formula; space group; theory; result
MgCu₂Zn₃Si₂; P3m1; PET-OMat-S (machine-learned potential); "unit-cell volume 125.1 Å³; number of formula units Z 1"
Pt₂AuIn; P4/mmm; PET-OMat-S (machine-learned potential); "unit-cell volume 68.88 Å³; number of formula units Z 1; volume per atom 17.22 Å³"
Zn3S2Se; P3m1; Stillinger-Weber (force field); "unit-cell volume 125.2 Å³; number of formula units Z 1"
SrCaO₂; R3̄m; HSE; "unit-cell volume (hexagonal axes) 185.2 Å³; number of formula units Z 3"
Sn₅S₂Se₈; C2/m; r2SCAN+rVV10; "unit-cell volume 774.2 Å³; number of formula units Z 2"
TiTaC; Imma; GGA-PBEsol; unit-cell volume (Z = 8) 316.4 Å³
ordered ScSe₀.₂S₀.₈; R3̄m; r2SCAN+rVV10; "unit-cell volume (hexagonal axes) 540.6 Å³; number of atoms in the cell 30"
LuZn₃PAs₂; P6̄m2; rev-vdW-DF2; unit-cell volume (Z = 1) 178.8 Å³
Mg₂VO₄; I4₁/amd; r2SCAN+U; unit-cell volume (Z = 4) 288.7 Å³
ZrGe3O8; C2/m; GGA-PBEsol; "unit-cell volume 245.7 Å³; number of formula units Z 2"
PtRhCu₆; P6̄m2; GGA-PBE; "unit-cell volume 102.5 Å³; number of formula units Z 1"
AlB₃N₄; C2/m; rev-vdW-DF2; "unit-cell volume 313.1 Å³; number of atoms in the cell 32"
Ga3AlSb4; R3m; GGA-PBEsol; "unit-cell volume (hexagonal axes) 690.1 Å³; number of atoms in the cell 24; volume per atom 28.75 Å³"
Rb₆BaCl₈; Fm3̄m; r2SCAN+rVV10; "unit-cell volume 2269 Å³; number of formula units Z 4"
Pd5Li; Cmmm; r²SCAN; "unit-cell volume 173.4 Å³; number of formula units Z 2"
MnFe6; C2/m; MEAM (force field); "unit-cell volume (Z = 2) 165.4 Å³; volume per atom 11.82 Å³"
SnWS₄; P6̄m2; DFT-LDA; "unit-cell volume 113.2 Å³; number of formula units Z 1"
Ba₃BP₃O₁₂; Ibca; r²SCAN; "unit-cell volume 2268 Å³; number of atoms in the cell 152; volume per atom 14.92 Å³"
Ti₆TaSiC₄; P6̄m2; vdW-DF2; unit-cell volume (Z = 1) 158.3 Å³
LiCa₅BiS₂F₁₀; I4mm; r2SCAN+rVV10; "unit-cell volume 565.8 Å³; number of atoms in the cell 38"
Si3GeO8; C2; GGA-PBEsol; "unit-cell volume 354.7 Å³; number of formula units Z 2; volume per atom 14.78 Å³"
HgZn₂CdS₄; Pm; Stillinger-Weber (force field); "unit-cell volume 177.9 Å³; number of formula units Z 1; volume per atom 22.24 Å³"
Ti₃MoCo₂Cu₂; P4mm; GGA-PBEsol; unit-cell volume (Z = 1) 105.2 Å³
SnGeO4; F222; rigid-ion Morse (force field); unit-cell volume (24 atoms) 280.6 Å³
YZrIr₂Al; F222; GGA-PBEsol; unit-cell volume (Z = 4) 389.4 Å³
TaWS₂Se₂; P3m1; rVV10; unit-cell volume (Z = 1) 124.3 Å³
Os₃Ga₂B₂; Cmmm; GGA-PBE; "unit-cell volume 169.0 Å³; number of atoms in the cell 14"
Na₃Os₂Sb₅; P1̄; r²SCAN; unit-cell volume (Z = 8) 2325 Å³
Mg₃TiIr₄; P4/mmm; r²SCAN; "unit-cell volume 117.1 Å³; number of formula units Z 1; volume per atom 14.64 Å³"
TiVNi; I4mm; r2SCAN+rVV10; "unit-cell volume (6 atoms) 79.25 Å³; volume per atom 13.21 Å³"
La2PdPtO5; P2/m; r²SCAN; "unit-cell volume (18 atoms) 254.2 Å³; volume per atom 14.12 Å³"
CaAu4In2Sn; R-3m; PET-OMat-S (machine-learned potential); unit-cell volume (hexagonal axes, 24 atoms) 531.5 Å³